Computed values

* La5Co2B6 in R-3m: r²SCAN reflectance (450 nm) 59 %, reflectance (550 nm) 57 %, reflectance (633 nm) 57 %, reflectance (650 nm) 57 %
* orthorhombic YPt4Ga in Cmcm, no. 63: r²SCAN reflectance (450 nm) 55 %, reflectance (550 nm) 60 %, reflectance (633 nm) 61 %, reflectance (650 nm) 61 %
* orthorhombic ordered Rb0.5K0.5PbBi in Imm2, no. 44: r2SCAN+rVV10 reflectance (450 nm) 70 %, reflectance (550 nm) 74 %, reflectance (633 nm) 76 %, reflectance (650 nm) 76 %
* orthorhombic CaCe3P4 in Cmmm, no. 65: r²SCAN reflectance (450 nm) 37 %, reflectance (550 nm) 38 %, reflectance (633 nm) 41 %, reflectance (650 nm) 40 %
* tetragonal Cs2Rb4Au2O in I4/mmm, no. 139: r²SCAN reflectance (450 nm) 8 %, reflectance (550 nm) 5 %, reflectance (633 nm) 1 %, reflectance (650 nm) 3 %
* Hf3O in R-3c: r²SCAN reflectance (450 nm) 49 %, reflectance (550 nm) 45 %, reflectance (633 nm) 50 %, reflectance (650 nm) 51 %
* ScTaRu2 in P4/mmm: r²SCAN reflectance (450 nm) 51 %, reflectance (550 nm) 53 %, reflectance (633 nm) 53 %, reflectance (650 nm) 52 %
* Sc5Pd2 in Cccm: r²SCAN reflectance (450 nm) 43 %, reflectance (550 nm) 51 %, reflectance (633 nm) 54 %, reflectance (650 nm) 55 %